Calculated properties

compound; symmetry; system; functional; result
BeCd3Se4; #215; conduction electrons; HSE06 with spin–orbit coupling; "Seebeck coefficient at 900 K and a carrier concentration of 1e+18 cm⁻³ -396 μV K⁻¹; Seebeck coefficient at 900 K and a carrier concentration of 1e+19 cm⁻³ -207 μV K⁻¹; Seebeck coefficient at 900 K and a carrier concentration of 1e+20 cm⁻³ -71 μV K⁻¹"
Ca8Au2Al; C2/m; -; DFT (r2SCAN); "Re(ε) at 633 nm -8.5; ε_2 at 633 nm 10"